Simulation summary

SrCa6Cd (P4/mmm, #123) by DFT-PBEsol => cell volume 298.0 Å³, number of atoms in the cell 8, volume per atom 37.25 Å³
BeCdGe2Bi4 (I-4) by HISS => volume of the conventional unit cell 490.4 Å³, number of atoms in the cell 16, volume per atom 30.65 Å³
Rb2TlSbI6 (R3) by DFT-r2SCAN => unit cell volume (hexagonal axes, 30 atoms) 1457 Å³
Ti4AuC2Sb (P-6m2, #187) by PET-OMat-S (machine-learned potential) => unit cell volume 116.6 Å³, number of formula units Z 1
NaLiSc2O4 (R-3m, #166) by DFT-r2SCAN => volume of the unit cell (hexagonal axes) 261.1 Å³, number of formula units Z 3
La2NbAsO8 (I-4m2, #119) by DFT-PBEsol => unit cell volume (24 atoms) 372.9 Å³
Lu6AuCd (Pm-3) by PET-MAD-S 1.6 (machine-learned potential) => unit cell volume (Z = 1) 197.7 Å³
SiGe (Pmma) by SevenNet-l3i5 (machine-learned potential) => unit cell volume 87.64 Å³, number of formula units Z 2, volume per atom 21.91 Å³
ordered Zr0.5Ti0.5SnSSe3 (Cm, #8) by rVV10 => unit cell volume (24 atoms) 601.6 Å³
Ti3CrIr2 (P4/mmm, #123) by DFT-r2SCAN => conventional cell volume 86.76 Å³, number of formula units Z 1
3R β-CuCNS by DFT-HSE06 => unit cell volume (hexagonal axes, Z = 3) 216.8 Å³
zinc-blende GaSb (F-43m) by DFT-r2SCAN => volume of the unit cell 229.5 Å³, number of formula units Z 4
CuNiCoSnS4 (P4/nmm) by r2SCAN+rVV10 => volume of the unit cell (Z = 2) 296.6 Å³, volume per atom 18.54 Å³
Mg2Cd2HgTe5 (Cm) by DFT-r2SCAN => unit-cell volume 693.4 Å³, number of formula units Z 2, volume per atom 34.67 Å³
TiV47Ga15BC16 (Pm, #6) by DFT-r2SCAN => unit cell volume 952.0 Å³, number of atoms in the cell 80
RePd2Co (I4/mmm, #139) by PET-OMat-S (machine-learned potential) => unit-cell volume 110.7 Å³, number of formula units Z 2, volume per atom 13.83 Å³
CuTlS2 (P-4m2) by DFT-PBEsol => unit cell volume (4 atoms) 87.24 Å³, volume per atom 21.81 Å³
trigonal Te (P3_121, #152) by PBEsol+D3(BJ) => conventional cell volume 93.53 Å³, number of atoms in the cell 3
Ag2CO3 (P2_1/m, #11) by SevenNet-0 (machine-learned potential) => unit cell volume 162.3 Å³, number of formula units Z 2
Ca2SnHfO6 (P4mm) by DFT-PBEsol => volume of the conventional unit cell 135.0 Å³, number of atoms in the cell 10
wurtzite BP (P6_3mc, #186) by DFT-PBEsol => conventional cell volume (Z = 2) 46.20 Å³
Na2BeGeSe4 (I-4, #82) by AM05 => unit cell volume 389.1 Å³, number of formula units Z 2
RuW3Ni2Cu2Al8 (Fmmm, #69) by DFT-r2SCAN => cell volume V (Z = 4) 871.5 Å³, volume per atom 13.62 Å³
CuLi8 (I4/mmm, #139) by PET-OMat-S (machine-learned potential) => conventional cell volume (18 atoms) 315.0 Å³